We ran r²SCAN on Ba2Ag4Zn3Sn in P-4m2 and found that its conventional cell volume is 241.1 Å³ and its number of formula units Z is 1.
When AgHg2BSe4 in I-4 is calculated with PET-OMat-S+D3(BJ) (machine-learned potential), the unit cell volume is 382.5 Å³, the number of formula units Z is 2 and the volume per atom is 23.91 Å³.
When monoclinic aluminum niobate is calculated with LDA, the volume of the conventional unit cell is 277.2 Å³ and the number of atoms in the cell is 24.
We ran r²SCAN on Ag8Se in Cmmm and found that its volume of the conventional unit cell is 336.8 Å³ and its number of atoms in the cell is 18.